Hf5Si3 (P63/mcm), at 600 K by DFT-r2SCAN → frequency below which heat is carried (50%) 66 cm-1, frequency below which heat is carried (90%) 170 cm-1
NiPt (I4/mmm, #139) by DFT-r2SCAN → reflectance (450 nm) 66 %, reflectance (550 nm) 69 %, reflectance (633 nm) 74 %, reflectance (650 nm) 74 %